Simulation summary

InY6Li (P-6m2)
functional: PBE
unit cell volume: 234.9 Å³
number of formula units Z: 1

TiCo2Be (Fm-3m, no. 225)
functional: r2SCAN
unit cell volume: 170.2 Å³
number of atoms in the cell: 16
volume per atom: 10.64 Å³

KBCl4 (Ama2)
functional: PBE
volume of the conventional unit cell: 702.0 Å³
number of formula units Z: 4
volume per atom: 29.25 Å³

EuGa2 (P6/mmm, no. 191)
functional: PBEsol
unit cell volume: 64.87 Å³
number of atoms in the cell: 3

Ti2VRuN4 (P-6m2, no. 187)
functional: r2SCAN+D3(BJ)-ATM
conventional cell volume: 75.22 Å³
number of atoms in the cell: 8
volume per atom: 9.402 Å³

monoclinic TlGaS2 (C2/c)
functional: r2SCAN+rVV10
cell volume V (Z = 16): 1575 Å³

Sc2AgZn (Cmcm, no. 63)
functional: r2SCAN
unit-cell volume (Z = 4): 309.0 Å³

MoIrAl3 (P213)
functional: r2SCAN
unit cell volume: 309.0 Å³
number of atoms in the cell: 20

Cd4TeS3 (P-43m, no. 215)
functional: Stillinger-Weber (force field)
volume of the unit cell: 215.7 Å³
number of atoms in the cell: 8

Al3Ti8O16 (P-4m2)
functional: r2SCAN
conventional cell volume (Z = 1): 289.4 Å³

LiAsF6 (R-3)
functional: LDA
unit cell volume (hexagonal axes): 250.0 Å³
number of atoms in the cell: 24

Cu4FeAl5 (P4/mmm)
functional: r2SCAN
conventional cell volume (Z = 1): 125.6 Å³

Mn2GeSe4 (I-42m, no. 121)
functional: PBEsol
unit-cell volume (14 atoms): 334.0 Å³

NbC (P63/mmc, no. 194)
functional: r2SCAN
cell volume (Z = 6): 134.8 Å³

PtCu4Ni2 (P-1, no. 2)
functional: PET-OMat-S (machine-learned potential)
volume of the unit cell: 84.58 Å³
number of formula units Z: 1

Li2Ga (Cmcm)
functional: PET-OMAD-S (machine-learned potential)
unit cell volume (Z = 4): 179.5 Å³